{"compound": "tetragonal SiS2", "method": "DFT (PBEsol)", "cell volume [Å³]": 260.5, "number of atoms in the cell": 12, "volume per atom [Å³]": 21.71}
{"compound": "monoclinic AuIn5Te8", "space_group": "C2", "method": "r2SCAN+rVV10", "unit-cell volume (Z = 2) [Å³]": 970.8, "volume per atom [Å³]": 34.67}
{"compound": "Cr2GaC MAX phase", "method": "optPBE-vdW", "unit cell volume (Z = 2) [Å³]": 89.83}
{"compound": "CaLaPd2As2", "space_group": "P-3m1", "method": "DFT (r2SCAN)", "cell volume (Z = 1) [Å³]": 131.3}